First-principles data

Calculations on CsRb$_{2}$AsCl$_{6}$ (P2$_{1}$/c) with r2SCAN+rVV10 yield a calculated direct band gap of 3.80 eV.
Calculations on SiSSe (Ima2) (+2% equibiaxial strain in (010), other strain components zero) with HSE06+D3 yield a frequency of the lowest Γ-point optical mode (negative values denote imaginary frequencies) of 45.58 cm-1.
With HSE06 hybrid DFT, we obtain for ZnGe$_{2}$O$_{5}$ (Cmcm) a calculated E$_{gap}$ of 3.47 eV.
Calculations on Co3Ir (Cmmm) with r2SCAN meta-GGA yield a volume-normalised absorption cross-section of a small spherical particle in water over 400–700 nm of 12 μm²/μm³ and a volume-normalised absorption cross-section of a small spherical particle in water over 700–1350 nm of 3.8 μm²/μm³.
With r2SCAN meta-GGA, we obtain for Pd$_{2}$AgZn$_{9}$ (P4/mmm) an interband ε$_{2}$ at 3 eV of 8.6 and an interband ε$_{2}$ at 5 eV of 5.4.
With r2SCAN meta-GGA, we obtain for LiTiPb2O6 (I4/m) an atomic volume of 11.8 Å³/atom.
With r2SCAN meta-GGA, we obtain for ZnInAl3 (Cm) (remark: without LO-TO splitting) a highest-frequency Γ mode without LO–TO splitting of 343 cm-1.
With HSE06 hybrid DFT, we obtain for BeZn$_{2}$Te$_{3}$ (Imm2) a calculated E$_{gap}$ of 2.79 eV.
With r2SCAN+rVV10, we obtain for La6SbAs5 (C2/m) a Drude plasma energy ħΩ_p of 0.50 eV, an rms electron group velocity at E$_{F}$ of 3.04 ×10⁵ m/s, a ρ$_{0}$ × λ of 663 ×10⁻¹⁶ Ω m², a minimum plasma frequency of 0.49 eV, a maximum Drude plasma frequency of 0.50 eV and a resistivity–mean free path product along the best axis of 655 ×10⁻¹⁶ Ω m².
Calculations on RbAg$_{2}$FeF$_{8}$ (P$\bar{1}$) with r2SCAN+U shifted to the HSE06 gap yield a refractive index at 589 nm in a direction 51° from the a axis of 1.56, a refractive index at 589 nm in a direction 42° from the a axis of 1.77 and a n at 589 nm along the indicatrix axis 43° from the crystallographic c axis of 1.85.
With r2SCAN + spin-orbit coupling, we obtain for Li2PbTa2O7 (I4/mmm) a spin splitting of the valence band of 0.00 meV, a spin-splitting parameter α of the valence band of 0.00 eV Å, a conduction-band spin splitting of 0.00 meV and a k-linear conduction-band spin-splitting coefficient of 0.00 eV Å.
Calculations on In$_{2}$WO$_{6}$ (Pnnm) with HSE06 hybrid DFT yield a calculated E$_{gap}$ of 3.90 eV.
Calculations on Ge substituting for As in Al2PAs (P-6m2) (1 in 9) with DFT (PBEsol) yield a substitutional energy of 1.00 eV.
With r2SCAN meta-GGA, we obtain for NiRh$_{3}$Al$_{4}$ (P4/mmm) a V$_{zz}$(Ni) of 1.23 ×10²¹ V/m², a quadrupole asymmetry parameter for nickel of 0.00, a size of the Ni NMR quadrupolar coupling C$_{Q}$ of 4.83 MHz and a highest NQR transition frequency for Ni of 2.41 MHz.
With r2SCAN meta-GGA, we obtain for SrCuCrS$_{3}$ (Cmcm) (T/K = 600) a lattice thermal conductivity of 1.8 W/mK, a lattice thermal conductivity κ$_{l}$ in the absence of isotopic disorder of 1.8 W/mK, a lattice thermal conductivity at a grain size of 100 nm of 1.5 W/mK, a lattice thermal diffusivity (D$_{lat}$) of 0.84 mm²/s, a volumetric heat capacity at constant volume of 2.17 MJ/(m³ K) and a heat-capacity-weighted anharmonic linewidth (% of frequency) of 5.1.
Calculations on CoPd$_{2}$Te$_{6}$ (P$\bar{3}$1m) with r2SCAN+rVV10 yield a 11 component of the elastic stiffness tensor in Voigt notation of 134 GPa, a 12 component of the elastic stiffness tensor in Voigt notation of 54.4 GPa, a 13 component of the elastic stiffness tensor in Voigt notation of 37.5 GPa, a 33 component of the elastic stiffness tensor in Voigt notation of 69.9 GPa, a 44 component of the elastic stiffness tensor in Voigt notation of 25.6 GPa and a 15 component of the elastic stiffness tensor in Voigt notation of 9.5 GPa.